First-principles data

r2SCAN predicts that Ag2HgF5 in #15 has a formation energy of -1.37 eV/atom.

r2SCAN gives La2Mn2Si2C in #12 a formation energy of -0.54 eV/atom.

r2SCAN predicts that Sr2CuTaO6 in #225 has a formation energy of -2.63 eV/atom.

r2SCAN gives Mn2RhPd in #65 a formation energy of -0.47 eV/atom.

SevenNet-0 (machine-learned potential) gives ZrMo2NbN4 in P4/mmm a formation energy of -0.72 eV/atom.

PET-OMAD-S (machine-learned potential) predicts that Ta2Pt2In in I4/mmm has a formation energy of -0.43 eV/atom.

r2SCAN predicts that orthorhombic copper niobate has a formation energy of -2.41 eV/atom.

LAK predicts that Sn3SiO8 in #115 (remark: doubtful: it includes the strain energy of another functional's geometry) has a formation energy of -1.86 eV/atom.